First-principles data

Crystal & Symmetry & System & Functional & E_f [eV] \\
\hline
Ca3Al3SbSi2O14 & P321 & neutral O vacancy, site 6g at 0.09 0.23 0.76, O-rich & r2SCAN & 4.98 \\